Computed values

| formula | symmetry | functional | remark | Pugh's ductility index (B/G) | longitudinal elastic wave velocity (v_l) [km/s] | shear-wave speed c_s [km/s] | v_m [km/s] | Debye temperature θ_D [K] | κ_min [W m-1 K-1] |
|---|---|---|---|---|---|---|---|---|---|
| Mg3AgZn8 | R3m | DFT-r2SCAN | metallic, and in good metals electrons carry most of the heat | 1.83 | 4.76 | 2.68 | 2.98 | 354 | 0.90 |
| Cd4Be3Si3O12Se | P-43n | DFT-r2SCAN | - | 2.79 | 6.36 | 3.13 | 3.52 | 441 | 1.2 |
| Fe2Ni8Al | C2/m | DFT-r2SCAN | metallic, and in good metals electrons carry most of the heat | 2.26 | 6.15 | 3.25 | 3.63 | 487 | 1.4 |
| MgZr2Ni2 | P4/mbm | DFT-r2SCAN | metallic, and in good metals electrons carry most of the heat | 2.43 | 5.38 | 2.77 | 3.10 | 359 | 0.92 |
| AlTi2V2N3 | P63/mmc | DFT-r2SCAN | metallic, and in good metals electrons carry most of the heat | 1.38 | 8.98 | 5.45 | 6.03 | 813 | 2.3 |
| BaCaZnBi2 | Cmc21 | r2SCAN+rVV10 | - | 1.59 | 3.18 | 1.86 | 2.06 | 192 | 0.38 |
| Hf3TiRu2 | P4/mmm | DFT-r2SCAN | metallic, and in good metals electrons carry most of the heat | 1.92 | 4.66 | 2.59 | 2.88 | 328 | 0.80 |
| LaAu9Bi2 | R-3m | DFT-r2SCAN | metallic, and in good metals electrons carry most of the heat | 5.53 | 3.04 | 1.16 | 1.31 | 141 | 0.39 |